Calculated properties

Calculations on Mo3Fe8Ir (P3m1) with r2SCAN yield a net magnetization of 1.69 μ_B/atom.

Calculations on Ti12CoAl3 (P4/mmm) with r2SCAN yield a net magnetization of 0.00 μ_B/atom.

Calculations on W2MoCrN4 (P-62m) with PBEsol yield a net magnetization of 0.01 μ_B/atom.

Calculations on Ti12Ga3Ge (Pmmm) with r2SCAN yield a net magnetization of 0.08 μ_B/atom.

Calculations on Ba2MnScTe5 (Cmc21) with r2SCAN+rVV10 yield a net magnetization of 0.44 μ_B/atom.

With r2SCAN, we obtain for CrB3 (R-3m) a net magnetization of 0.00 μ_B/atom.

With r2SCAN, we obtain for CoPt4 (R-3m) a net magnetization of 0.00 μ_B/atom.

Calculations on Tl2TcBr2F4 (C2/m) with r2SCAN+rVV10 yield a net magnetization of 0.00 μ_B/atom.

With LDA, we obtain for MnCoNi2 (Pmmm) (-1.5% biaxial strain in the (001) plane) a net magnetization of 0.00 μ_B/atom.

With r2SCAN+U, we obtain for CoV5(PO4)6 (P1) a net magnetization of 0.00 μ_B/atom.

With r2SCAN+rVV10, we obtain for BaAg2AuBr8 (P-1) a net magnetization of 0.00 μ_B/atom.

Calculations on Sr3Ag4Sn4 (Immm) with r2SCAN yield a net magnetization of 0.00 μ_B/atom.

With r2SCAN+U+rVV10, we obtain for Hg3MoTe2F6 (C2/m) a net magnetization of 0.17 μ_B/atom.

Calculations on LiCu2TaS4 (P-42m) with r2SCAN yield a net magnetization of 0.00 μ_B/atom.

With r2SCAN, we obtain for EuAgSeF (P4/nmm) a net magnetization of 1.75 μ_B/atom.

With r2SCAN, we obtain for Sc4CoPd2Zn (R-3m) a net magnetization of 0.00 μ_B/atom.